Simulation summary

PBEsol+D3(BJ) gives the rubidium potassium lithium selenide RbKLi₂Se₂ (P4mm) a min. optical phonon freq. at Γ (imag. as negative) of 82.60 cm-1. r2SCAN+D4 predicts that Ag2CdI4 (I-42m) has a min. optical phonon freq. at Γ (imag. as negative) of 30.82 cm-1, a mean clamped-ion dielectric constant of 4.423, a directionally averaged long-wavelength refractive index of 2.103 and a ne − no of 0.010. r2SCAN meta-GGA gives Na₂RbPS₄ (I4̄2m) a min. optical phonon freq. at Γ (imag. as negative) of 59.99 cm-1, a mean clamped-ion dielectric constant of 3.368, a directionally averaged long-wavelength refractive index of 1.835 and a ne − no of 0.010. HSE06 hybrid DFT gives ZrCrN (P4/nmm) a min. optical phonon freq. at Γ (imag. as negative) of 83.42 cm-1.